{"compound": "LaPdAg", "space_group": "Pnma", "method": "r²SCAN", "plasma energy [eV]": 3.4, "root mean square Fermi speed [×10⁶ m/s]": 0.46, "states of both spins at Fermi level [per eV per atom]": 0.47, "electron phonon coupling lambda": 0.29, "transport electron phonon coupling": 0.28, "phonon energy below which half of the transport coupling lies [meV]": 10}